First-principles data

* AgAsRb<sub>2</sub> in Cmcm: r2SCAN+rVV10 total spin moment 0.00 μB per formula unit